First-principles data

With r2SCAN+rVV10, we obtain for FrRbTiSe3 (C2/m) a distance to the convex hull of 14 meV per atom, a crystallographic density D_x of 4.48 g/cm^3 and a ΔH_f (incl. SOC) of -1.454 eV per atom.
Calculations on Pt2Ag5Au4 (P2/m) with DFT (r2SCAN) yield a real permittivity ε′ at 633 nm of -9.6 and an imaginary part of the dielectric constant at a wavelength of 633 nm of 17.